{"formula": "BaNpO4", "sg": "Pbcm", "xc": "r2SCAN+rVV10", "calculated band gap [eV]": 1.63}